First-principles data

r²SCAN predicts that BaCeN2 (space group P6_3/mmc) has a one-dimensional rms displacement of Ba atoms at 0 K of 0.037 Å, a one-dimensional rms displacement of Ce atoms at 0 K of 0.032 Å and a one-dimensional rms displacement of N atoms at 0 K of 0.069 Å.
r²SCAN gives double perovskite LiNd2OsO6 a one-dimensional rms displacement of Li atoms at 0 K of 0.089 Å, a one-dimensional rms displacement of Nd atoms at 0 K of 0.033 Å, a one-dimensional rms displacement of Os atoms at 0 K of 0.026 Å and a one-dimensional rms displacement of O atoms at 0 K of 0.055 Å.
r²SCAN predicts that type-IV clathrate elemental silicon has a one-dimensional rms displacement of Si atoms at 0 K of 0.049 Å.
r2SCAN+rVV10 gives TlBiSe2 (thallium bismuth diselenide) (space group R-3m) a one-dimensional rms displacement of Tl atoms at 0 K of 0.045 Å, a one-dimensional rms displacement of Bi atoms at 0 K of 0.038 Å and a one-dimensional rms displacement of Se atoms at 0 K of 0.045 Å.
r²SCAN predicts that Cr3IrN (space group Pm-3m) has a one-dimensional rms displacement of Cr atoms at 0 K of 0.042 Å, a one-dimensional rms displacement of Ir atoms at 0 K of 0.029 Å and a one-dimensional rms displacement of N atoms at 0 K of 0.048 Å.
r2SCAN+rVV10 gives tetragonal silver monoiodide (space group P4/nmm) a one-dimensional rms displacement of Ag atoms at 0 K of 0.060 Å and a one-dimensional rms displacement of I atoms at 0 K of 0.050 Å.
r2SCAN+rVV10 gives ZnSb2F12 (zinc hexafluoroantimonate) (space group P-1) a one-dimensional rms displacement of Zn atoms at 0 K of 0.045 Å, a one-dimensional rms displacement of Sb atoms at 0 K of 0.036 Å and a one-dimensional rms displacement of F atoms at 0 K of 0.066 Å.
r²SCAN predicts that K2IrCl5·H2O (space group Pnma) has a one-dimensional rms displacement of K atoms at 0 K of 0.072 Å, a one-dimensional rms displacement of Ir atoms at 0 K of 0.036 Å, a one-dimensional rms displacement of O atoms at 0 K of 0.070 Å, a one-dimensional rms displacement of H atoms at 0 K of 0.145 Å and a one-dimensional rms displacement of Cl atoms at 0 K of 0.063 Å.
r²SCAN gives Li8SiO6 (octalithium silicate) (space group P6_3cm) a one-dimensional rms displacement of Li atoms at 0 K of 0.078 Å, a one-dimensional rms displacement of Si atoms at 0 K of 0.041 Å and a one-dimensional rms displacement of O atoms at 0 K of 0.056 Å.
r²SCAN gives BaPt2P3 (space group P21/c) a one-dimensional rms displacement of Ba atoms at 0 K of 0.047 Å, a one-dimensional rms displacement of Pt atoms at 0 K of 0.031 Å and a one-dimensional rms displacement of P atoms at 0 K of 0.045 Å.
r2SCAN+U predicts that NiMoO4 (space group Cmcm) has a one-dimensional rms displacement of Ni atoms at 0 K of 0.041 Å, a one-dimensional rms displacement of Mo atoms at 0 K of 0.034 Å and a one-dimensional rms displacement of O atoms at 0 K of 0.058 Å.
r2SCAN+U gives Ca3Mn2Si4O14 (space group C2/c) a one-dimensional rms displacement of Ca atoms at 0 K of 0.051 Å, a one-dimensional rms displacement of Mn atoms at 0 K of 0.039 Å, a one-dimensional rms displacement of Si atoms at 0 K of 0.042 Å and a one-dimensional rms displacement of O atoms at 0 K of 0.057 Å.